{"compound": "a-Ta0.67Bi0.21Al0.06W0.06O2.26", "method": "r2SCAN+rVV10", "remark": "a learned potential made the glass", "harmonic heat capacity (100 K) [J/(g K)]": 0.128, "harmonic heat capacity (150 K) [J/(g K)]": 0.184, "harmonic heat capacity (200 K) [J/(g K)]": 0.227, "harmonic heat capacity (250 K) [J/(g K)]": 0.259, "harmonic heat capacity (300 K) [J/(g K)]": 0.284, "harmonic heat capacity (400 K) [J/(g K)]": 0.317}
{"compound": "Sr2(BO3)Br", "space_group": "No. 164", "method": "HSE", "calculated band gap [eV]": 4.72}